1. barium gold tin sulfide (BaAu2SnS4) (I222), at 300 K: r2SCAN+rVV10 lattice thermal conductivity (a) 1.7 W/(m K), lattice thermal conductivity (b) 0.65 W/(m K), lattice thermal conductivity (c) 1.3 W/(m K)
2. europium copper arsenide (EuCu4As2) (R-3m): DFT (r2SCAN) absorption of a small sphere in water (400 to 700 nm) 14 μm²/μm³, absorption of a small sphere in water (700 to 1350 nm) 6.6 μm²/μm³